First-principles data

Task: estimate the GW (G0W0 from r2SCAN) result for CaIn$_{2}$O$_{4}$ (Cmcm, #63) (cell parameters taken from CaSc$_{2}$O$_{4}$).
Answer: theoretical band gap 3.78 eV
Experimentally, unstrained CaIn2O4 (Pnma) has a band gap of 3.2 eV (powder, approximate, RuO2-loaded photocatalyst).